{"formula": "CrNi6Cu", "sg": "P4/mmm", "xc": "r2SCAN meta-GGA", "conventional cell volume [Å³]": 86.48, "number of atoms in the cell": 8}
{"formula": "PtNi3Ge2Si2", "sg": "No. 38", "xc": "r2SCAN meta-GGA", "volume of the unit cell [Å³]": 207.9, "number of atoms in the cell": 16}
{"formula": "TiCrB4", "sg": "Pbam", "xc": "r2SCAN meta-GGA", "unit cell volume [Å³]": 201.6, "number of formula units Z": 4, "volume per atom [Å³]": 8.400}
{"formula": "YTaO4", "sg": "P21", "xc": "MACE-MPA-0 (machine-learned potential)", "unit cell volume [Å³]": 147.6, "number of atoms in the cell": 12}
{"formula": "Si3Ge2Sn", "sg": "P3m1", "xc": "GFN1-xTB (tight binding)", "volume of the conventional unit cell [Å³]": 144.7, "number of formula units Z": 1}
{"formula": "KSi2P3", "sg": "C2/c", "xc": "PBE+D3", "cell volume [Å³]": 2111, "number of formula units Z": 16}
{"formula": "CaPdTe", "sg": "No. 216", "xc": "r2SCAN+rVV10", "cell volume [Å³]": 288.6, "number of formula units Z": 4}
{"formula": "SrCa", "sg": "No. 166", "xc": "DFT-LDA", "unit-cell volume (hexagonal axes) [Å³]": 257.6, "number of atoms in the cell": 6}
{"formula": "InAlCl6", "sg": "C2", "xc": "rVV10", "unit-cell volume [Å³]": 395.4, "number of atoms in the cell": 16}
{"formula": "Li2CuBi", "sg": "No. 216", "xc": "r2SCAN meta-GGA", "volume of the conventional unit cell [Å³]": 271.6, "number of atoms in the cell": 16, "volume per atom [Å³]": 16.97}
{"formula": "Bi2In2Sb2Te9", "sg": "Cm", "xc": "r2SCAN+D3(BJ)", "unit cell volume [Å³]": 992.1, "number of atoms in the cell": 30}
{"formula": "LaPtSi3", "sg": "No. 107", "xc": "N12", "cell volume [Å³]": 174.2, "number of atoms in the cell": 10}
{"formula": "BeZnCdTe3", "sg": "No. 9", "xc": "DFT-LDA", "conventional cell volume [Å³]": 643.5, "number of atoms in the cell": 24}
{"formula": "CaPtO3", "sg": "Cmcm", "xc": "vdW-DF2", "unit cell volume [Å³]": 249.2, "number of atoms in the cell": 20}
{"formula": "Co2Fe5Pd3", "sg": "No. 10", "xc": "GGA-PBEsol", "volume of the unit cell [Å³]": 123.7, "number of formula units Z": 1}
{"formula": "Nb5AlC2", "sg": "No. 71", "xc": "r2SCAN meta-GGA", "unit cell volume [Å³]": 234.4, "number of formula units Z": 2}
{"formula": "Ba2TiMnO6", "sg": "P4/mmm", "xc": "PET-OMat-S (machine-learned potential)", "remark": "not the ground state", "unit cell volume [Å³]": 129.8, "number of atoms in the cell": 10}
{"formula": "Pb2SSe", "sg": "R-3m", "xc": "SevenNet-0 (machine-learned potential)", "unit cell volume (hexagonal axes) [Å³]": 342.8, "number of formula units Z": 3}
{"formula": "MnAl2TiO6", "sg": "No. 146", "xc": "r2SCAN+U", "cell volume V (hexagonal axes, Z = 3) [Å³]": 288.6}
{"formula": "Hf4Zr3TiO16", "sg": "P1", "xc": "r2SCAN meta-GGA", "cell volume [Å³]": 266.6, "number of atoms in the cell": 24}
{"formula": "chromous oxide", "sg": "No. 131", "xc": "HSE06 hybrid DFT", "unit-cell volume (4 atoms) [Å³]": 46.80}
{"formula": "In3BN4", "sg": "No. 156", "xc": "r2SCAN meta-GGA", "volume of the unit cell (Z = 1) [Å³]": 106.3, "volume per atom [Å³]": 13.29}
{"formula": "low-pressure magnesium boronitride", "xc": "r2SCAN meta-GGA", "volume of the unit cell (14 atoms) [Å³]": 172.5}
{"formula": "KAcTe2", "sg": "No. 166", "xc": "r2SCAN+rVV10", "unit cell volume (hexagonal axes, Z = 3) [Å³]": 490.0}